Y<sub>2</sub>OS<sub>2</sub> in P2<sub>1</sub>/c, no. 14
functional: r2SCAN
rms atomic displacement of yttrium per Cartesian direction at 0 K: 0.038 angstrom
rms atomic displacement of oxygen per Cartesian direction at 0 K: 0.054 angstrom
rms atomic displacement of sulfur per Cartesian direction at 0 K: 0.051 angstrom

BaTeS3 in Pnma
functional: r2SCAN+rVV10
rms atomic displacement of barium per Cartesian direction at 0 K: 0.045 angstrom
rms atomic displacement of tellurium per Cartesian direction at 0 K: 0.039 angstrom
rms atomic displacement of sulfur per Cartesian direction at 0 K: 0.061 angstrom